Computed values

Crystal, Space group, Method, Colour CIELAB (L*), Colour CIELAB (a*), Colour CIELAB (b*), Colour CIELAB (C*)
zirconium tantalum silicide Zr2Ta3Si4, "P21/c, No. 14", r2SCAN, 76, 1, 4, 4
nickel antimonide Ni3Sb2, "Ibam, No. 72", r2SCAN, 80, 0.00, 3, 3
Y5Ge2B8, "P4/mbm, No. 127", r2SCAN, 71, -1, 4, 4
BaCuSn2 intermetallic, "Cmcm, No. 63", r2SCAN, 75, 0.00, 4, 4
Sr3Rh4Si4, I-43m, r2SCAN, 71, 6, 2, 7
Sr3Mg9Ag2 intermetallic, "Immm, No. 71", r2SCAN, 89, 0.00, 6, 6
BaAg2In intermetallic, "P63/mmc, No. 194", r2SCAN, 83, -9, 19, 21
lanthanum rhodium palladium boride La2Rh2Pd4B, "P4/mmm, No. 123", r2SCAN, 79, -3, 6, 6
Ba2PdAu4Ga3 intermetallic, "P-4m2, No. 115", r2SCAN, 81, 1, 1, 2
Ca3Zn7Ga4 intermetallic, "C2/m, No. 12", r2SCAN, 85, -1, 5, 5
Ca3Pt intermetallic, "Cmcm, No. 63", r2SCAN+rVV10, 83, -1, 12, 12
Zr5Pb3 intermetallic, "P63/mcm, No. 193", r2SCAN, 77, -2, 8, 8
Pd4Ag2Au3 intermetallic, "C2/m, No. 12", r2SCAN, 81, 1, 4, 4
SrMg2Pt2 intermetallic, "I4/mmm, No. 139", r2SCAN, 76, -2, 0.00, 3
tantalum ruthenium boride Ta2RuB2, "P4/mnc, No. 128", r2SCAN, 77, 0.00, 2, 2
La2Mg4PdAu intermetallic, "Amm2, No. 38", r2SCAN, 84, 0.00, 2, 2
Pd2ZnAl3 intermetallic, "P4/mmm, No. 123", r2SCAN, 85, -1, -1, 1
D022 HfAl3, -, r2SCAN, 78, -3, -4, 5
platinum indium oxide Pt3InO6, "Cmmm, No. 65", r2SCAN, 64, 1, 2, 3
barium tantalum oxide BaTaO3, "Pm-3m, No. 221", r2SCAN, 53, 4, 49, 49
Th5GeSb4, I4/m, r2SCAN+rVV10, 66, -3, -7, 7
YAl11 intermetallic, "I41/amd, No. 141", r2SCAN, 94, 0.00, 1, 1
NiAs-type PtBi, "P63/mmc, No. 194", r2SCAN, 86, 0.00, 8, 8
Ni2SbTe2, "P63/mmc, No. 194", r2SCAN+rVV10, 80, 1, 0.00, 1
Sc6CoGa2 intermetallic, "P-62m, No. 189", r2SCAN, 74, 2, 3, 4
MgVRuRh intermetallic, "F-43m, No. 216", r2SCAN, 84, 2, -1, 2
Ca5Cu3 intermetallic, "P4/mmm, No. 123", r2SCAN, 87, -1, 21, 21
Nb5Zn intermetallic, "Cmmm, No. 65", r2SCAN, 83, 0.00, 6, 6
MgZrCuAg intermetallic, "F-43m, No. 216", r2SCAN, 76, -3, 6, 7
yttrium hafnium zirconium nitride YHf3Zr2N6, "C2/m, No. 12", r2SCAN, 92, -4, 16, 17
Ba2InBiSb, P21/m, r2SCAN+rVV10, 69, -1, -4, 4
La3MgIn2 intermetallic, "P4/mmm, No. 123", r2SCAN, 81, -4, 2, 5